At the DFT (r2SCAN) level, Ag6Zn5Ga in Cmmm shows a formation energy per atom of -0.01 eV/atom. At the optPBE-vdW level, orthorhombic Mg2GeO4 in Imma (remark: doubtful: it includes the strain energy of another functional's geometry) shows a formation energy per atom of -2.56 eV/atom. At the DFT-PBEsol level, MgGa2Se4 in P-42m shows a formation energy per atom of -0.74 eV/atom. At the DFT-PBEsol level, Ir3RhP4S4 in R3 shows a formation energy per atom of -0.85 eV/atom. At the DFT (r2SCAN) level, orthorhombic HfBa5N4F2 in Amm2 shows a formation energy per atom of -1.80 eV/atom. At the MACE-MPA-0 (machine-learned potential) level, cubic Ga5CuO8 in F-43m shows a formation energy per atom of -1.79 eV/atom. At the DFT (r2SCAN) level, orthorhombic NbTi3LaN5 in Pmmn shows a formation energy per atom of -1.68 eV/atom. According to DFT (r2SCAN), MgRhSn3 in C2/m has a formation energy per atom of -0.24 eV/atom. At the r²SCAN+rVV10 level, Rb2InBiH in P21/m shows a formation energy per atom of -0.33 eV/atom. According to DFT-PBEsol, tetragonal Al2PBi in I-42d has a formation energy per atom of -0.19 eV/atom. According to SOGGA11, Sc2SnSe in Cmcm has a formation energy per atom of -1.28 eV/atom. At the DFT (r2SCAN) level, Ti2PtCu in I4/mmm shows a formation energy per atom of -0.54 eV/atom.